Computed values

Formula	Space group	Theory	Result
rhombohedral Ra2NiTe3O12	R-3m, rhombohedral	HSE06 hybrid DFT	calculated direct gap Eg^dir 2.82 eV; calculated band gap including spin-orbit coupling 2.82 eV
trigonal AcNiTcO6	P312, trigonal	r2SCAN+U	VBM offset between the two spin channels 0.50 eV; spin splitting between the conduction band edges 0.14 eV